formula  space group  functional  remark  result
V$_{2}$Ru$_{2}$OsTe (vanadium ruthenium osmium telluride)  I$\bar{4}$m2  DFT (r2SCAN)  -  total magnetic moment 0.00 μB per formula unit
BaV$_{13}$O$_{18}$ (barium vanadium oxide)  R$\bar{3}$  hybrid DFT (HSE06)  -  net moment 0.00 μB per formula unit
MnRuO$_{3}$ (manganese ruthenium oxide)  R3c  DFT (r2SCAN)  doubtful; another spin order may be lower  total magnetic moment 3.0 μB per formula unit
Cu$_{3}$ScO$_{6}$ (copper scandium oxide)  Cmmm  r2SCAN+U  -  magnetic moment per formula unit 0.00 μB
intermetallic Ti$_{5}$Bi$_{4}$  I4/m  DFT (r2SCAN)  -  total magnetic moment 5.50 μB/formula unit
ferric antimonate  Cmmm  DFT (r2SCAN)  other calculations of this phase find no net moment  total spin moment 5.00 μB per formula unit
K$_{2}$Cu$_{2}$Te$_{5}$ (potassium copper telluride)  Cmcm  r2SCAN+rVV10  -  total magnetic moment per formula unit 0.00 μB
NaNi$_{4}$H$_{8}$ (sodium nickel hydride)  I$\bar{4}$m2  DFT (r2SCAN)  -  net magnetic moment 0.00 μB per formula unit
intermetallic Ti$_{2}$TaSn  Fm$\bar{3}$m  DFT (r2SCAN)  -  total magnetic moment 0.00 μB/formula unit
PaAs2  P4/nmm  DFT (r2SCAN)  -  total spin moment per formula unit 0.00 μB
ullmannite-type PdSbS  -  r2SCAN+rVV10  -  net magnetic moment 0.00 μB/formula unit
SiPN  Pm  HSEsol  -  magnetic moment 0.00 μB per formula unit
Fe2OF3  P21  r2SCAN+U  -  net moment 0.00 μB per formula unit
TiCrN2  P4/mmm  DFT (PBEsol)  other calculations of this phase find no net moment  net magnetic moment per formula unit 2.40 μB
PrLuO$_{3}$ perovskite  -  r2SCAN+rVV10  4f moments left out  net magnetic moment per formula unit 0.00 μB
HfRh3  Pm-3m  optB88-vdW  -  net magnetic moment 0.00 μB/formula unit
In$_{3}$AsS$_{3}$  R3m  DFT (r2SCAN)  -  total magnetic moment 0.00 μB/formula unit
Cu$_{2}$Ti$_{2}$O$_{5}$ (copper titanium oxide)  P$\bar{1}$  DFT (r2SCAN)  -  magnetic moment 0.00 μB per formula unit
Sr$_{2}$BiPuO$_{6}$ (strontium bismuth plutonium oxide)  C2/m  r2SCAN+U  -  magnetic moment 0.00 μB per formula unit
calcium metaborate  C2/c  DFT (PBE)  -  net moment 0.00 μB/formula unit
W2P3  C2/m  DFT (r2SCAN)  -  magnetic moment 0.00 μB per formula unit
Cu2CoGeS4  I-42m  DFT (PBE)  not the ground state  magnetic moment 2.64 μB per formula unit
EuPt2H6  P4/mmm  DFT (r2SCAN)  -  magnetic moment 0.00 μB per formula unit
YCrTiO$_{6}$ (yttrium chromium titanium oxide)  Cc  r2SCAN+U  -  magnetic moment 1.00 μB per formula unit
CaTaN$_{2}$ (calcium tantalum nitride)  P6$_{3}$/mmc  r2SCAN+rVV10  the magnetic order is undecided  net moment 0.59 μB/formula unit
Ca$_{2}$BiMnO$_{6}$ (calcium bismuth manganese oxide)  Cmc2$_{1}$  hybrid DFT (HSE06)  the magnetic order is undecided  net moment 2.0 μB/formula unit
Sr$_{2}$UAg$_{2}$S$_{5}$ (strontium uranium silver sulfide)  C2/m  DFT (PBEsol)  another spin order may be lower  total spin moment 2.0 μB per formula unit
beta-sodium aluminum dioxide  -  hybrid DFT (HSE06)  -  total spin moment 0.00 μB per formula unit
BaCuGaH$_{6}$ (barium copper gallium hydride)  P3m1  DFT (r2SCAN)  -  total spin moment 0.00 μB/formula unit
CsPd2Si2  I4/mmm  r2SCAN+rVV10  -  total magnetic moment per formula unit 0.00 μB
KNaS (potassium sodium sulfide)  Pnma  r2SCAN+rVV10  -  net magnetic moment per formula unit 0.00 μB
Ba$_{3}$LaCu$_{4}$OSe$_{4}$F$_{3}$  P$\bar{1}$  DFT (r2SCAN)  -  net magnetic moment per formula unit 0.00 μB